Calculated properties

orthorhombic BaNb2Co2As4 [Pmna] | DFT-r2SCAN (remark: the magnetic order is undecided) | maximum atomic magnetic moment μ_max 1.18 μ_B | μ_0M_s 0.00 T | absolute DOS spin polarization at EF 0.00 % | E(lowest non-FM order) − E(FM) -2 meV per magnetic atom
tetragonal Ta3NbCo8 [P-4m2], Mo atom occupying a Ta lattice site (next to 12 Co and 4 Ta), site fraction 1/6 | DFT-r2SCAN | electronic DOS in a window of about ±0.4 eV centered on the Fermi energy 0.992 states/eV per atom | near-EF spin polarization -4.86 % | total spin moment ms of the cell 26.32 μ_B | highest spin moment of any atom 1.586 μ_B
orthorhombic KPu2O7 [Cmmm] | DFT-HSE06 | calculated energy band gap 0.00 eV
orthorhombic Tl2AgBaBr5 [Cmc2_1] | r2SCAN+rVV10 | number of electrons in occupied 6s states per Tl atom 1.9 | occupied Tl 6s band center relative to the valence band maximum -3.66 eV | number of electrons in occupied 6p states per Tl atom 0.9 | number of electrons in occupied 4d states per Ag atom 9.9 | occupied Ag 4d band center relative to the valence band maximum -2.27 eV | number of electrons in occupied 5p states per Ba atom 6.0